Computed values

Compound & Space group & Theory & Remark & Result \\
\hline
Cr2HF & P-4m2 & DFT (PBE) & not the ground state & volume of the unit cell (4 atoms) 42.63 Å³ \\
vanadium monoxide & P2/c & r2SCAN+U & - & unit cell volume 360.0 Å³; number of atoms in the cell 36 \\
PdSe2 & Pa-3 & PET-OMAD-S (machine-learned potential) & - & volume of the unit cell (12 atoms) 232.7 Å³; volume per atom 19.39 Å³ \\
AgMg$_{3}$ & P6$_{3}$/mmc & DFT (PBEsol) & - & volume of the conventional unit cell (Z = 2) 156.3 Å³ \\
LuAgCuAl & F$\bar{4}$3m & DFT-LDA & - & cell volume V (Z = 4) 262.4 Å³; volume per atom 16.40 Å³ \\
RbGa$_{3}$F$_{8}$ & P$\bar{1}$ & r2SCAN+rVV10 & - & cell volume V (Z = 1) 200.5 Å³ \\
hcp lanthanum & P6$_{3}$/mmc & PET-MAD-S 1.6 (machine-learned potential) & doubtful: it relaxed to a cell whose proportions differ from the given one's by over 8% & unit cell volume (2 atoms) 73.47 Å³ \\
Th$_{2}$Co$_{6}$B & Fm$\bar{3}$m & r2SCAN meta-GGA & - & volume of the unit cell (Z = 4) 487.4 Å³ \\